First-principles data

r2SCAN meta-GGA gives trigonal CaIr2P2 (P3_221, no. 154) a magnetic moment per formula unit of 0.00 μB.
DFT (PBEsol) predicts that PtPdCo3 (Imm2) (remark: another spin order may be lower) has a magnetic moment per formula unit of 5.94 μB.